Simulation summary

Compound  Symmetry  System  Theory  Result
La₂Mg₃Rh₂  C2/m, #12  -  DFT (r2SCAN)  width of the hyperbolic frequency range 0.00 eV; ⟨ε2^inter⟩ (800–2500 nm) 36
SrMnSn₂Br₈  P2/m, #10  -  r²SCAN+U+rVV10  E_f -1.27 eV/atom
CrFeRuSi  F-43m  -  r²SCAN + SOC  magnetocrystalline anisotropy energy per unit volume -0.54 MJ/m³; magnetocrystalline anisotropy energy -0.080 meV per magnetic atom
Sr3CaTe4  Cmmm  holes  r²SCAN + SOC  Seebeck coefficient α for a doping density of 1e+18/cm³ at 900 K 610 uV/K; Seebeck coefficient α for a doping density of 1e+19/cm³ at 900 K 413 uV/K; Seebeck coefficient α for a doping density of 1e+20/cm³ at 900 K 223 uV/K; Seebeck coefficient α for a doping density of 1e+21/cm³ at 900 K 78 uV/K
Zr₃GaC  Cmcm, #63  -  DFT (r2SCAN)  E_f -0.78 eV/atom
Y₂Pt₂In  P4/mbm, #127  -  DFT (r2SCAN)  mean net atomic charge of Y from Bader analysis 1.75 e; mean net atomic charge of Pt from Bader analysis -1.65 e; mean net atomic charge of In from Bader analysis -0.21 e
K₄(H₂P₂O₇)₂·H₂O  C2/c, #15  -  r²SCAN shifted to the HSE06 gap  absorption threshold for vertical transitions at α = 1 μm⁻¹ 7.95 eV; computed onset energy in excess of the band gap Eg 0.83 eV; absorption threshold for vertical transitions at α = 10 μm⁻¹ 8.98 eV; 589 nm absorption coefficient due to k-conserving transitions 0.00 per μm; limiting efficiency of a 0.5-micrometre-thick solar cell based on the direct absorption spectrum 0.0 %
EuSnS2  P21/c  -  r²SCAN+rVV10  modulus of the Eu atomic spin moment with SO coupling 6.78 μB; total spin moment M_spin with spin–orbit coupling (SOC) 6.98 μB per formula unit
Mg₃Ga₆Al  Immm, #71  -  DFT (r2SCAN)  shear modulus of elasticity 13.7 GPa; Young's modulus E 38.0 GPa; Poisson's ratio ν 0.39; volumetric mass density 4.66 g/cm^3; bulk modulus (K) 55.8 GPa; universal anisotropic index 2.3
C14H18N3OP  Cmc21  -  r²SCAN+rVV10  mean net atomic charge of C from Bader analysis 0.07 e; mean net atomic charge of H from Bader analysis 0.10 e; mean net atomic charge of P from Bader analysis 3.71 e; mean net atomic charge of O from Bader analysis -1.54 e; mean net atomic charge of N from Bader analysis -1.64 e
CaLa₂SnO₆  R3̄, #148  -  hybrid DFT (HSE06)  computed band gap 5.78 eV
Hg₅STe₄  Imm2, #44  -  PET-OMat-S+D3(BJ) (machine-learned potential)  lowest zone-center optical phonon frequency (negative if imaginary) 12.48 1/cm